DFT results

AlB2-type vanadium diboride [P6/mmm] was studied in DFT (r2SCAN), where its volumetric mass density equals 5.181 g/cm^3, its mean nearest-neighbour (NN) spacing equals 1.912 Å, its lattice constant a equals 2.985 Å, its c equals 3.013 Å and its average distance from V to its 12 nearest neighbors equals 2.289 Å. Experiment gives it a density of 5.1 g/cm³ (AlB2 type, X-ray density) and a = 3, c = 3.06 Å (C32). Au8InSi2 [C2/m] was studied in DFT (r2SCAN), where its mean imaginary part of the interband dielectric function from 800 to 2500 nm equals 55. Within DFT (r2SCAN), Ni2NbGa [P63/mmc] is found to have a Ni local moment of 0.08 μB. Within HSE06 + spin-orbit coupling, CB electrons in zinc diphosphide (ZnP2) [Pna21] is found to have a thermoelectric power at 300 K and a carrier density of 1e+18 cm⁻³ of -517 μV K⁻¹, a thermoelectric power at 300 K and a carrier density of 1e+19 cm⁻³ of -321 μV K⁻¹ and a thermoelectric power at 300 K and a carrier density of 1e+21 cm⁻³ of -42 μV K⁻¹. chalcopyrite cadmium tin phosphide was studied in HSE06+D3 (remark: of the electrons alone, at long wavelengths), where its index of refraction (n) equals 3.08 and its refractive index anisotropy (Δn) equals 0.0281. Measurements on CdSnP2 (I-42d) find a refractive index of 3.1 (chalcopyrite, at 1600 nm). RbAgMgS2 [Cmme] was studied in DFT (r2SCAN), where its non-SOC r2SCAN band gap equals 2.68 eV. MoSeS on PtTeS was studied in r2SCAN+rVV10 with HSE06 band edges, where its barrier height for electrons going from PtTeS to MoSeS equals 0.841 eV. Within PET-OMat-S (machine-learned potential), chalcopyrite Ga0.5Al0.5N (under biaxial strain of -2.25% in the (001) plane) is found to have a lowest optical phonon frequency at Γ (imaginary shown as negative) of 208.9 1/cm, an orientation-averaged phonon thermal conductivity at 300 K of 94.16 W/m-K, a lattice thermal conductivity perpendicular to the c axis at 300 K of 90.03 W/m-K, a c-axis lattice thermal conductivity at 300 K of 102.4 W/m-K and a κ_l,avg (300 K, no isotope scattering) of 99.32 W/m-K.